First-principles data

spinel nickel germanate, O 1s
functional: HSE06 hybrid DFT
core-electron binding energy (CEBE) measured from the VB top: 527.84 eV

HgCd7Te8 [No. 216], Te 3d5/2
functional: HSE06 hybrid DFT
core-electron binding energy (CEBE) measured from the VB top: 568.87 eV

CuAu-I-type Ga2SbAs, Sb 3d5/2
functional: HSE06 hybrid DFT
core-electron binding energy (CEBE) measured from the VB top: 524.85 eV

zinc tungstate (ZnWO4) [No. 13], O 1s
functional: HSE06 hybrid DFT
core-electron binding energy (CEBE) measured from the VB top: 526.74 eV

gamma-dicalcium silicate [No. 62], Si 2p3/2
functional: HSE06 hybrid DFT
core-electron binding energy (CEBE) measured from the VB top: 97.98 eV

orthorhombic zinc silicon nitride [No. 33], N 1s
functional: HSE06 hybrid DFT
core-electron binding energy (CEBE) measured from the VB top: 394.47 eV

strontium titanate (SrTiO3) [No. 74], Ti 2p, reference: titanium, in space group 194
functional: r2SCAN meta-GGA
core-electron binding energy (CEBE) measured from the VB top: 455.41 eV
ΔBE: 1.61 eV
core-level shift in the initial-state approximation: -0.16 eV
core-hole screening contribution to the binding energy shift: 1.77 eV